Calculated properties

formula, symmetry, method, remark, result
Hf2N6Ti3Zr, #8, MACE-MPA-0 (machine-learned potential), -, unit cell volume (Z = 2) 261.3 Å³; volume per atom 10.89 Å³
ordered Sc0.5Al0.5N, #166, WC, -, unit cell volume (hexagonal axes) 118.0 Å³; number of atoms in the cell 12
Pd, Fm-3m, rSCAN, -, volume of the unit cell 59.98 Å³; number of atoms in the cell 4; volume per atom 14.99 Å³
GeNi2Sc6, #71, DFT-r2SCAN, -, conventional cell volume (36 atoms) 703.4 Å³
MoNi, #129, EAM (force field), doubtful: it relaxed to a cell whose proportions differ from the given one's by over 8%, unit cell volume (4 atoms) 55.26 Å³; volume per atom 13.81 Å³
HfFe2In, P4/mmm, DFT-PBEsol, -, unit-cell volume 58.33 Å³; number of formula units Z 1
GaPSe4, #16, r²SCAN+rVV10, -, volume of the conventional unit cell (12 atoms) 336.7 Å³
Nd2CoAl6, Fm-3m, DFT-PBE, -, unit cell volume 690.8 Å³; number of formula units Z 4; volume per atom 19.19 Å³
Sr3Fe2MoO9, C2/m, r²SCAN+U, -, cell volume V (Z = 4) 734.4 Å³
ordered Pd5Se0.5S3.5, #1, DFT-r2SCAN, -, unit cell volume 307.4 Å³; number of atoms in the cell 18
MnPdAs, P-62m, DFT-PBE, -, volume of the conventional unit cell 143.5 Å³; number of atoms in the cell 9
CsZnBi, P4/nmm, DFT (LDA), -, volume of the unit cell (Z = 2) 195.9 Å³